formula, symmetry, theory, result
orthorhombic AuPtPdTe4, Imma, r2SCAN+rVV10, unscreened plasma energy of the conduction electrons 2.51 eV; minimum unscreened ħω_p over polarizations 2.38 eV; first (lowest) plasmon energy 16.88 eV; solar absorptivity of the opaque material 47 %; T_vis of a 10 nm film 29 %; spectral width of the indefinite-permittivity range 0.00 eV
tetragonal Zn3AgNi2, P4/mmm, r2SCAN meta-GGA, unscreened plasma energy of the conduction electrons 6.56 eV; minimum unscreened ħω_p over polarizations 6.13 eV; first (lowest) plasmon energy 12.38 eV; quasi-static Q_LSPR (−ε1/ε2) at 633 nm 0.85; solar absorptivity of the opaque material 33 %; T_vis of a 10 nm film 41 %
Sc4Pd2Pt, R-3m, r2SCAN meta-GGA, unscreened plasma energy of the conduction electrons 3.40 eV; minimum unscreened ħω_p over polarizations 3.26 eV; first (lowest) plasmon energy 11.34 eV; quasi-static Q_LSPR (−ε1/ε2) at 633 nm 0.38; solar absorptivity of the opaque material 44 %; T_vis of a 10 nm film 43 %
tetragonal Al4Ga3MgLa2, P-4m2, r2SCAN meta-GGA, unscreened plasma energy of the conduction electrons 3.91 eV; minimum unscreened ħω_p over polarizations 3.58 eV; first (lowest) plasmon energy 13.28 eV; quasi-static Q_LSPR (−ε1/ε2) at 633 nm 0.04; solar absorptivity of the opaque material 38 %; T_vis of a 10 nm film 18 %
orthorhombic ScTe5, Cmcm, r2SCAN+rVV10, unscreened plasma energy of the conduction electrons 3.75 eV; minimum unscreened ħω_p over polarizations 0.39 eV; first (lowest) plasmon energy 17.32 eV; quasi-static Q_LSPR (−ε1/ε2) at 633 nm 0.30; solar absorptivity of the opaque material 49 %
Th2Al7, Pbam, r2SCAN meta-GGA, unscreened plasma energy of the conduction electrons 3.64 eV; minimum unscreened ħω_p over polarizations 3.50 eV; first (lowest) plasmon energy 14.63 eV; quasi-static Q_LSPR (−ε1/ε2) at 633 nm 0.41; solar absorptivity of the opaque material 30 %; T_vis of a 10 nm film 12 %
tetragonal GaCu8, I4/mmm, r2SCAN meta-GGA, unscreened plasma energy of the conduction electrons 8.20 eV; minimum unscreened ħω_p over polarizations 8.02 eV; first (lowest) plasmon energy 11.14 eV; quasi-static Q_LSPR (−ε1/ε2) at 633 nm 2.6; solar absorptivity of the opaque material 18 %; T_vis of a 10 nm film 45 %
orthorhombic In3CuNi, Imma, r2SCAN meta-GGA, unscreened plasma energy of the conduction electrons 5.00 eV; minimum unscreened ħω_p over polarizations 3.84 eV; first (lowest) plasmon energy 12.31 eV; quasi-static Q_LSPR (−ε1/ε2) at 633 nm 0.41; solar absorptivity of the opaque material 34 %; T_vis of a 10 nm film 21 %